According to DFT (PBEsol), Sb4MnSe8 (R-3m) has a volume of the conventional unit cell (hexagonal axes) of 971.0 Å³ and a number of formula units Z of 3.
According to DFT-LDA, InGa2AlSb4 (Cm) has a unit-cell volume of 471.1 Å³, a number of atoms in the cell of 16 and a volume per atom of 29.44 Å³.